Computed values

orthorhombic CaBi2Ta2O9 (calcium bismuth tantalate) [Cmc2_1, no. 36], V_Ca defect, defect formation energy minimized over growth conditions; r2SCAN with HSE06 band edges; E_f(q = +2, EF = E_VBM): 2.23 eV; E_f(q = +1, EF = E_VBM): 2.54 eV; E_f(q = -1, EF = E_VBM): 4.00 eV; E_f(q = -2, EF = E_VBM): 4.85 eV
AgCdAlTe3 [Cm], Te vacancy, site 2a at 0.5 0 0.26, in the growth that favours it most; r2SCAN+rVV10 with HSE06 band edges; E_f(q = +2, EF = E_VBM): 2.12 eV; E_f(q = +1, EF = E_VBM): 2.69 eV; E_f(q = 0, EF = E_VBM): 1.97 eV; E_f(q = -1, EF = E_VBM): 2.73 eV; E_f(q = -2, EF = E_VBM): 3.94 eV
cubic As7 Ga8 Sb1 [F-43m, no. 216], Sb_i defect, defect formation energy minimized over growth conditions; r2SCAN with HSE06 band edges; E_f(q = +1, EF = E_VBM): 3.82 eV; E_f(q = 0, EF = E_VBM): 3.83 eV
GaAl2N3 [Cc], C on N's site, site 4a at 0.37 0.41 0.12, in the growth that favours it most; r2SCAN with HSE06 band edges; E_f(q = +2, EF = E_VBM): 2.74 eV; E_f(q = 0, EF = E_VBM): 3.15 eV; E_f(q = -1, EF = E_VBM): 4.91 eV
Pr2(HPO3)3·H2O [P21/c], Zr on Pr's site, site 4e at 0.09 0.21 0.46, in equilibrium with the phases into which the crystal would decompose; r2SCAN with HSE06 band edges; E_f(q = +1, EF = E_VBM): -2.59 eV; E_f(q = 0, EF = E_VBM): 2.48 eV; E_f(q = -1, EF = E_VBM): 9.02 eV
IrSbAs [P21/c], Se on As's site, in the growth that favours it most; r2SCAN with HSE06 band edges (remark: further charges may be stable); E_f(q = +1, EF = E_VBM): -0.18 eV; E_f(q = 0, EF = E_VBM): 0.74 eV; E_f(q = -1, EF = E_VBM): 1.62 eV
Sr2P2S6 [P21/c], Sr vacancy, in the growth that favours it most; r2SCAN with HSE06 band edges (remark: further charges may be stable); E_f(q = +1, EF = E_VBM): 2.03 eV; E_f(q = 0, EF = E_VBM): 3.38 eV; E_f(q = -2, EF = E_VBM): 4.28 eV
orthorhombic BaTi2O5 (BT2) [Pnma, no. 62], H_i defect, defect formation energy minimized over growth conditions; r2SCAN with HSE06 band edges; E_f(q = +1, EF = E_VBM): -2.15 eV; E_f(q = 0, EF = E_VBM): 1.62 eV; E_f(q = -1, EF = E_VBM): 5.95 eV
IrSb2 [P21/c], Se on Sb's site, site 4e at 0.16 0.64 0.32, in the growth that favours it most; r2SCAN with HSE06 band edges (remark: further charges may be stable); E_f(q = +1, EF = E_VBM): 0.16 eV; E_f(q = 0, EF = E_VBM): 0.85 eV; E_f(q = -1, EF = E_VBM): 1.35 eV
monoclinic Sn(SeO3)2 (stannic selenite) [P2_1/c, no. 14], N_O defect, at (0.35, 0.65, 0.58), Wyckoff 4e, for the growth condition that minimizes the defect's E_f; r2SCAN with HSE06 band edges; E_f(q = +1, EF = E_VBM): 2.68 eV; E_f(q = 0, EF = E_VBM): 4.23 eV; E_f(q = -1, EF = E_VBM): 6.46 eV
orthorhombic magnesium silicon nitride [Pna2_1, no. 33], Yb_Mg defect, defect formation energy minimized over growth conditions; r2SCAN with HSE06 band edges; E_f(q = +2, EF = E_VBM): -0.85 eV; E_f(q = +1, EF = E_VBM): -1.65 eV; E_f(q = 0, EF = E_VBM): 0.96 eV; E_f(q = -1, EF = E_VBM): 6.79 eV; E_f(q = -2, EF = E_VBM): 12.84 eV
cubic Hg1 Mg3 Te4 [P-43m, no. 215], Te_i defect, defect formation energy minimized over growth conditions; r2SCAN+rVV10 with HSE06 band edges; E_f(q = -2, EF = E_VBM): 6.49 eV
NbO(AsO4) [P4/n], O vacancy, site 2c at 0.25 0.25 0.73, in the growth that favours it most; r2SCAN with HSE06 band edges (remark: further charges may be stable); E_f(q = +2, EF = E_VBM): -4.36 eV; E_f(q = +1, EF = E_VBM): -0.46 eV
hexagonal Cu1 Ge1 La3 Se7 [P6_3, no. 173], V_Se defect, growth environment most conducive to this defect, lattice site 6c (0.1, 0.58, 0.26); r2SCAN+rVV10 with HSE06 band edges (remark: further charges may be stable); E_f(q = +2, EF = E_VBM): 0.16 eV; E_f(q = +1, EF = E_VBM): 0.80 eV; E_f(q = 0, EF = E_VBM): 1.06 eV
sanbornite (barium disilicate), Fe_Si defect, defect formation energy minimized over growth conditions; r2SCAN with HSE06 band edges (remark: further charges may be stable); E_f(q = -1, EF = E_VBM): 4.13 eV; E_f(q = -2, EF = E_VBM): 9.82 eV; E_f(q = -3, EF = E_VBM): 17.14 eV
trigonal Hf2 N2 S1 [P-3m1, no. 164], C_N defect, defect formation energy minimized over growth conditions; r2SCAN with HSE06 band edges (remark: further charges may be stable); E_f(q = +3, EF = E_VBM): 1.76 eV; E_f(q = +2, EF = E_VBM): 1.61 eV; E_f(q = +1, EF = E_VBM): 1.94 eV; E_f(q = 0, EF = E_VBM): 2.11 eV; E_f(q = -1, EF = E_VBM): 2.52 eV